According to r2SCAN, CrPtSb (space group P213, no. 198) (treated as non-magnetic) has a density of 10.95 g/cm³, a cohesive energy of 3.54 eV/atom and a states at Fermi level of 2.18 per eV per atom.
According to r2SCAN, PdGeTeO6 (space group P-31c, no. 163) has a density of 6.50 g/cm³, an energy above competing phases of 30 meV/atom and a cohesive energy of 4.15 eV/atom.
According to r2SCAN+rVV10, Rb3I2Br (space group Immm) has a density of 3.57 g/cm³, an energy above competing phases of 8 meV/atom and a cohesive energy of 2.94 eV/atom.
According to r2SCAN, Zr3RhIr2Al3 (space group P-62m, no. 189) has a density of 9.00 g/cm³, a cohesive energy of 6.27 eV/atom and a states at Fermi level of 0.533 per eV per atom.
At the r2SCAN level, Ti3In (space group Pm-3m, no. 221) shows a density of 5.74 g/cm³, an energy above competing phases of -25 meV/atom, a cohesive energy of 4.31 eV/atom and a states at Fermi level of 0.58 per eV per atom.
At the r2SCAN level, PaSi2 (space group P6/mmm, no. 191) shows a density of 8.62 g/cm³, an energy above competing phases of -107 meV/atom, a cohesive energy of 5.76 eV/atom and a states at Fermi level of 0.93 per eV per atom.
At the r2SCAN level, TiFeH4 (space group R-3m) shows a density of 4.47 g/cm³, a cohesive energy of 3.29 eV/atom and a states at Fermi level of 0.28 per eV per atom.
According to r2SCAN+rVV10, ThOCl2 (space group R3m, no. 160) has a density of 5.83 g/cm³ and a cohesive energy of 6.16 eV/atom.
At the r2SCAN+rVV10 level, Ta2CN2 (space group R-3m) shows a density of 10.67 g/cm³ and a cohesive energy of 7.60 eV/atom.
At the r2SCAN level, Na2AuSb (space group Cmcm, no. 63) shows a density of 5.89 g/cm³ and an energy above competing phases of -53 meV/atom.
According to r2SCAN, Zr2Tl3C (space group P63/mmc) has a density of 9.99 g/cm³, an energy above competing phases of 115 meV/atom, a cohesive energy of 4.60 eV/atom and a states at Fermi level of 0.41 per eV per atom.
According to r2SCAN, LaGdCu4 (space group P6/mmm, no. 191) has a density of 7.79 g/cm³, an energy above competing phases of 2 meV/atom, a cohesive energy of 4.12 eV/atom and a states at Fermi level of 0.56 per eV per atom.
According to r2SCAN+U, K2CuMnF6 (space group P4/m, no. 83) has a density of 3.73 g/cm³, an energy above competing phases of 4 meV/atom and a states at Fermi level of 0.15 per eV per atom.
At the r2SCAN+rVV10 level, PdSe2Br6 (space group P-1, no. 2) shows a density of 4.55 g/cm³, an energy above competing phases of 8 meV/atom and a cohesive energy of 2.31 eV/atom.
According to r2SCAN, cesium dititanate (space group C2/m, no. 12) has a density of 4.54 g/cm³ and an energy above competing phases of -16 meV/atom.
At the r2SCAN level, LuMnSn (space group P4/nmm, no. 129) shows a density of 8.60 g/cm³, a cohesive energy of 4.08 eV/atom and a states at Fermi level of 0.395 per eV per atom.
At the PBEsol level, ordered Cd0.5Hg0.5Se (space group P-4m2, no. 115) shows a density of 6.828 g/cm³, a mean distance to the nearest neighbour of 2.644 Å, a lattice constant a of 4.331 Å, a lattice constant c of 6.105 Å and a mean distance from the Hg site to its 4 nearest neighbours of 2.659 Å.
At the r2SCAN level, YBi2O4Cl (space group P4/mmm, no. 123) shows a density of 7.52 g/cm³, an energy above competing phases of -78 meV/atom and a cohesive energy of 4.90 eV/atom.
At the r2SCAN+U level, TlFeO2 (space group R32, no. 155) shows a density of 7.52 g/cm³.
At the r2SCAN level, TiAl3C (space group P4/mmm, no. 123) shows a density of 3.33 g/cm³, an energy above competing phases of 217 meV/atom, a cohesive energy of 4.83 eV/atom and a states at Fermi level of 0.36 per eV per atom.
According to r2SCAN, YbInGa (space group P63mc, no. 186) has a density of 8.55 g/cm³, an energy above competing phases of 26 meV/atom, a cohesive energy of 3.02 eV/atom and a states at Fermi level of 0.29 per eV per atom.
At the r2SCAN+U level, orthorhombic chromium(III) molybdate shows a density of 3.55 g/cm³ and an energy above competing phases of -21 meV/atom.
At the r2SCAN level, BaNi2Si (space group P63/mmc, no. 194) shows a density of 5.95 g/cm³, an energy above competing phases of 30 meV/atom, a cohesive energy of 4.44 eV/atom and a states at Fermi level of 0.70 per eV per atom.
According to r2SCAN, ScTiBe2Ge2 (space group P63/mmc, no. 194) has a density of 4.92 g/cm³, an energy above competing phases of 30 meV/atom, a cohesive energy of 4.55 eV/atom and a states at Fermi level of 0.39 per eV per atom.